Calculations on Bi4GeHg2Sn (space group I-4) with r2SCAN yield a unit cell volume of 588.8 Å³ and a number of formula units Z of 2.
Calculations on 8H-SiC (space group P63mc) with PET-MAD-S 1.6 (machine-learned potential) yield a cell volume (16 atoms) of 165.6 Å³ and a volume per atom of 10.35 Å³.
With LDA, we obtain for Ga3AlAsSb3 (space group Pmm2) a conventional cell volume of 211.6 Å³ and a number of atoms in the cell of 8.
Calculations on CGeSiSn (space group Pmm2) with PET-MAD-S 1.6 (machine-learned potential) (remark: doubtful: it relaxed to a cell whose proportions differ from the given one's by over 8%) yield a cell volume V of 72.31 Å³ and a number of formula units Z of 1.
Calculations on 3R-calcium disilicide (space group R-3m) with r2SCAN yield a unit cell volume (hexagonal axes, Z = 3) of 201.7 Å³.
Calculations on GeGa3SbS7 (space group P3m1) with rVV10 yield a unit-cell volume of 249.9 Å³ and a number of atoms in the cell of 12.
Calculations on tetragonal potassium copper fluoride (space group I4/mcm) with RPBE yield a unit cell volume (20 atoms) of 317.4 Å³.
Calculations on N3PSc4 (space group Pm-3m) with r2SCAN yield a unit-cell volume of 106.6 Å³ and a number of formula units Z of 1.
With r2SCAN, we obtain for B3Bi3InP (space group Pmm2) a volume of the unit cell (8 atoms) of 170.1 Å³.
With PBEsol, we obtain for cupric oxide (space group P42/mmc) a unit cell volume of 42.68 Å³, a number of formula units Z of 2 and a volume per atom of 10.67 Å³.
Calculations on Ga3S21Sc2Y9 (space group R3) with HSE06 yield a unit-cell volume (hexagonal axes, Z = 6) of 4498 Å³.
With PBE, we obtain for Pb3Cd2S4Se (space group R3m) a unit cell volume (hexagonal axes) of 749.9 Å³, a number of formula units Z of 3 and a volume per atom of 25.00 Å³.